First-principles data

Within DFT (r2SCAN), Nb4SrO6 (P4/mmm, #123) is found to have a ħω_max of 93 meV.
Ti3SnC2 MAX phase (P63/mmc) was studied in DFT (r2SCAN), where its ħω_max equals 83 meV.
Within DFT (r2SCAN), InPd2Ca2 (C2/c, #15) is found to have a ħω_max of 26 meV.
Within DFT (r2SCAN), Zr2HfB6 (P6/mmm, #191) is found to have a ħω_max of 100 meV.
Within DFT (r2SCAN), InPtTb (P-62m, #189) is found to have a ħω_max of 22 meV.
Within DFT (r2SCAN), Mo3Ti3Ge2Si (P-62m, #189) is found to have a ħω_max of 60 meV.
Within DFT (r2SCAN), BaPt2 (Fd-3m) is found to have a ħω_max of 20 meV.
Free holes in chalcopyrite AlCuS2 was studied in PBEsol on HSE06 bands with spin–orbit coupling, where its ħω_max equals 61 meV.